{"formula": "NaScO2(10-14) covered by Mg2Si(110)", "xc": "r2SCAN+rVV10", "work of interfacial separation [J/m^2]": 0.657, "shortest distance across the interface [Å]": 2.13, "interface dipole barrier [eV]": 2.20}
{"formula": "ZnSnAs2(110) covered by AuSn(10-10)", "xc": "r2SCAN+rVV10", "remark": "this method failed a lab check: work of separation", "work of interfacial separation [J/m^2]": 1.26}
{"formula": "LaPd3(100) covered by ThP(100)", "xc": "r2SCAN+rVV10", "work of interfacial separation [J/m^2]": 2.92, "shortest distance across the interface [Å]": 2.84, "work function difference (ThP minus LaPd3) [eV]": -1.96}
{"formula": "MgSiAs2(110) covered by CdSiAs2(110)", "xc": "r2SCAN+rVV10", "work of separation (WoS) [J/m^2]": 1.64, "minimum film–substrate interatomic distance [Å]": 2.35, "interface dipole potential step [eV]": 0.18}